DFT results

Calculations on orthorhombic ordered Hf$_{0.5}$Zr$_{0.5}$NbSn in Fmm2 with PET-OMat-S (machine-learned potential) yield a conventional cell volume of 511.4 Å³, a number of atoms in the cell of 24 and a volume per atom of 21.31 Å³.
With DFT-HSE06, we obtain for Al3Ga2NP4 in P1 a conventional cell volume of 178.9 Å³, a number of atoms in the cell of 10 and a volume per atom of 17.89 Å³.
With DFT-r2SCAN, we obtain for hexagonal Y$_3$RuAl$_3$Sn$_2$ in P-62m a conventional cell volume of 197.6 Å³ and a number of formula units Z of 1.
Calculations on monoclinic GaAlN$_2$ in Cm with DFT-PBE yield a conventional cell volume of 179.1 Å³, a number of formula units Z of 4 and a volume per atom of 11.19 Å³.
With PBEsol+D3(BJ), we obtain for monoclinic ordered Cd$_{0.5}$Hg$_{0.25}$Zn$_{0.25}$Te in C2 a conventional cell volume of 497.7 Å³, a number of atoms in the cell of 16 and a volume per atom of 31.10 Å³.
Calculations on La2FeO4 in Fmmm with DFT-r2SCAN yield a conventional cell volume (28 atoms) of 381.2 Å³.
With r²SCAN+rVV10, we obtain for monoclinic Li$_7$Ag$_2$As$_3$ in Cc a conventional cell volume of 713.8 Å³ and a number of formula units Z of 4.
Calculations on cubic Cr$_2$Co in Fd-3m with DFT-PBEsol yield a conventional cell volume (Z = 8) of 266.2 Å³.
Calculations on tetragonal Sr$_2$Mn$_2$ZnSb$_3$ in I4mm with DFT-PBEsol yield a conventional cell volume (16 atoms) of 407.4 Å³.
With DFT (LDA), we obtain for Sn2S3 in C2/m a conventional cell volume (Z = 4) of 459.9 Å³.
With DFT-r2SCAN, we obtain for rhombohedral NaTbTe$_2$ in R-3m a conventional cell volume (hexagonal axes, 12 atoms) of 382.9 Å³ and a volume per atom of 31.91 Å³.
With rev-vdW-DF2, we obtain for trigonal Mo$_2$SSe$_3$ in P3m1 a conventional cell volume of 118.8 Å³, a number of formula units Z of 1 and a volume per atom of 19.79 Å³.
Calculations on monoclinic Li$_2$Mg$_3$Cl$_8$ in C2/m with r²SCAN+rVV10 yield a conventional cell volume (26 atoms) of 537.4 Å³.
Calculations on cubic MnAu$_2$Sn in Fm-3m with DFT-PBEsol yield a conventional cell volume (16 atoms) of 286.9 Å³.
With DFT-PBEsol, we obtain for monoclinic ordered Pb$_2$SnS$_{1.5}$Se$_{1.5}$ in C2/m a conventional cell volume (24 atoms) of 631.0 Å³.
With DFT-HSE06, we obtain for tetragonal Au$_2$In$_3$Ag in P-4m2 a conventional cell volume (6 atoms) of 137.9 Å³ and a volume per atom of 22.98 Å³.
Calculations on trigonal NiPt$_3$Al$_6$ in P-3m1 with DFT-r2SCAN yield a conventional cell volume (20 atoms) of 308.2 Å³.
With DFT-r2SCAN, we obtain for monoclinic Y$_4$CoBi in P2$_1$/c a conventional cell volume of 1305 Å³ and a number of formula units Z of 8.
With DFT-r2SCAN, we obtain for tetragonal Lu$_2$MnCo$_5$B$_2$ in P4/mbm a conventional cell volume (Z = 2) of 238.4 Å³.
With DFT-r2SCAN, we obtain for monoclinic V$_3$CrC in C2/m a conventional cell volume (Z = 4) of 231.8 Å³.
Calculations on tetragonal W$_2$Pt in P4/nmm with DFT (LDA) yield a conventional cell volume (Z = 2) of 91.38 Å³.
With DFT-r2SCAN, we obtain for CaYCuSe2S in Cmcm a conventional cell volume (Z = 4) of 529.9 Å³.
Calculations on Sc2Bi2Te3 in R-3m with PBE+D3(BJ) yield a conventional cell volume (hexagonal axes) of 615.8 Å³, a number of atoms in the cell of 21 and a volume per atom of 29.32 Å³.
With DFT-r2SCAN, we obtain for hexagonal AcTeF in P6$_3$/mmc a conventional cell volume (Z = 2) of 159.7 Å³.
With vdW-DF2, we obtain for CsKTl2O2 in P-1 a conventional cell volume of 354.0 Å³ and a number of formula units Z of 2.
Calculations on tetragonal LuFe$_2$Si$_2$ in I4/mmm with DFT-r2SCAN yield a conventional cell volume of 142.1 Å³ and a number of atoms in the cell of 10.
With SevenNet-0 (machine-learned potential), we obtain for monoclinic PtPdGeSi in P2$_1$/m a conventional cell volume (Z = 2) of 128.3 Å³.
Calculations on monoclinic Na$_2$ScSbSe$_4$ in P2/m with DFT-PBEsol yield a conventional cell volume of 191.8 Å³, a number of atoms in the cell of 8 and a volume per atom of 23.97 Å³.
With DFT (LDA), we obtain for trigonal Sc$_2$H$_2$ClBr$_3$ in P3m1 a conventional cell volume of 136.5 Å³ and a number of formula units Z of 1.
Calculations on rhombohedral Ti$_2$AuC in R-3m with DFT-r2SCAN yield a conventional cell volume (hexagonal axes) of 166.6 Å³ and a number of formula units Z of 3.
Calculations on karrooite (MgTi$_2$O$_5$) in Cmcm with GFN1-xTB (tight binding) yield a conventional cell volume (32 atoms) of 318.4 Å³ and a volume per atom of 9.949 Å³.
Calculations on orthorhombic ordered Zn$_{0.5}$Hg$_{0.5}$Se$_{0.5}$Te$_{0.5}$ in Pmm2 with DFT-PBEsol yield a conventional cell volume (4 atoms) of 112.6 Å³.